Calculated properties

SrRu2O6 (P-31m) was studied in PBEsol+DMFT, where its electronic heat capacity coefficient γ equals 9.639 mJ/(mol K²).
Within PBEsol+DMFT, C40 TiSi2 (P6222) (at 1.5 GPa) is found to have an electronic heat capacity coefficient γ of 3.210 mJ/(mol K²). In experiments on TiSi2 (face-centred orthorhombic, Fddd) at ambient pressure, the Sommerfeld coefficient is 3.36 mJ/(mol K²) (single crystal, low-temperature heat capacity).
LaNiAs (P63/mmc) was studied in PBEsol+DMFT, where its electronic heat capacity coefficient γ equals 3.066 mJ/(mol K²).
HfNiSi (P4/nmm) was studied in PBEsol+DMFT, where its electronic heat capacity coefficient γ equals 4.002 mJ/(mol K²).
Within PBEsol+DMFT, Mn₄GaSn (Cmmm) is found to have an electronic heat capacity coefficient γ of 25.062 mJ/(mol K²).
Within PBEsol+DMFT, RuRhAu₂ (I4̄m2) is found to have an electronic heat capacity coefficient γ of 23.164 mJ/(mol K²).
Within PBEsol+DMFT, Sc₅CoAg₄ (P4/mmm) is found to have an electronic heat capacity coefficient γ of 24.04 mJ/(mol K²).
Co2Ag3Ir3 (Amm2) was studied in PBEsol+DMFT, where its electronic heat capacity coefficient γ equals 62.936 mJ/(mol K²).
Within PBEsol+DMFT, Ti₂ZnN (P6₃/mmc) (+1% (0001) biaxial strain) is found to have an electronic heat capacity coefficient γ of 5.060 mJ/(mol K²).
HfCoCuAl (Pmm2) was studied in PBEsol+DMFT, where its electronic heat capacity coefficient γ equals 8.308 mJ/(mol K²).
Within PBEsol+DMFT, Sc₂IrPd (Cmmm) is found to have an electronic heat capacity coefficient γ of 4.404 mJ/(mol K²).
Within PBEsol+DMFT, ScIrCo₂ (P4/mmm) is found to have an electronic heat capacity coefficient γ of 25.316 mJ/(mol K²).
A (001)-oriented surface of Ba₂NbO₄ (I4/mmm) (19.8 Å thick layer) was studied in PBEsol+DMFT, where its electronic heat capacity coefficient γ equals 12.068 mJ/(mol K²).
ZrRuSi (P4/nmm) was studied in PBEsol+DMFT, where its electronic heat capacity coefficient γ equals 3.492 mJ/(mol K²).
Within PBEsol+DMFT, Co3Pt2 (P-3m1) (+1.5% biaxial strain in the (0001) plane) is found to have an electronic heat capacity coefficient γ of 96.90 mJ/(mol K²).
Within PBEsol+DMFT, ScTiMn₄ (F4̄3m) (-2% (111) biaxial strain) is found to have an electronic heat capacity coefficient γ of 36.924 mJ/(mol K²).
NbPt (P4/mmm) was studied in PBEsol+DMFT, where its electronic heat capacity coefficient γ equals 3.110 mJ/(mol K²).
Within PBEsol+DMFT, a (100)-oriented surface of NdCo₂B₂ (I4/mmm) (3.5 Å thick layer) is found to have an electronic heat capacity coefficient γ of 53.80 mJ/(mol K²).
Within PBEsol+DMFT, Mn2B2Si (Cmmm) is found to have an electronic heat capacity coefficient γ of 9.985 mJ/(mol K²).
Ni4Ag (R-3m) was studied in PBEsol+DMFT, where its electronic heat capacity coefficient γ equals 114.35 mJ/(mol K²).
CrAg₃S₄ (P4̄3m) (at the lattice parameters of CrAg₃Se₄) was studied in PBEsol+DMFT, where its electronic heat capacity coefficient γ equals 53.760 mJ/(mol K²).
Within PBEsol+DMFT, NbTa₃ (P4₂/mmc) is found to have an electronic heat capacity coefficient γ of 8.244 mJ/(mol K²).
Ni₄ZnGaN₂ (P6̄m2) was studied in PBEsol+DMFT, where its electronic heat capacity coefficient γ equals 21.328 mJ/(mol K²).
Within PBEsol+DMFT, HfFeIrIn (F4̄3m) is found to have an electronic heat capacity coefficient γ of 2.652 mJ/(mol K²).